First-principles data

When HfSnO4 in I41/amd is calculated with MACE-MPA-0 (machine-learned potential), the unit cell volume (Z = 4) is 321.4 Å³ and the volume per atom is 13.39 Å³.
When lanthanum gallium telluride (La2GaTe) in P4/mmm is calculated with r2SCAN, the unit cell volume (Z = 1) is 131.7 Å³.